Ti2In2N (space group P63/mmc) by DFT (r2SCAN) -> volume of the unit cell 164.7 Å³, number of atoms in the cell 10, volume per atom 16.47 Å³
PbCd2Te3 (space group P3m1) by LAK -> cell volume 248.2 Å³, number of formula units Z 1
BaPd2S4 (space group P21/m) by r²SCAN+rVV10 -> cell volume 307.6 Å³, number of atoms in the cell 14
HgMgS2 (space group P3m1) by DFT (PBEsol) -> conventional cell volume 96.02 Å³, number of atoms in the cell 4
Ga2Al2AsSb3 (space group C2) by DFT (r2SCAN) -> unit cell volume 440.1 Å³, number of formula units Z 2
Fe9NiPtPd (space group Pm) by DFT (PBEsol) -> conventional cell volume 144.1 Å³, number of atoms in the cell 12
B2 TiNi (space group Pm-3m) by vdW-DF2 -> cell volume V 28.80 Å³, number of formula units Z 1
NaCuZrSe3 (space group Pnma) by DFT (r2SCAN) -> unit-cell volume 541.0 Å³, number of atoms in the cell 24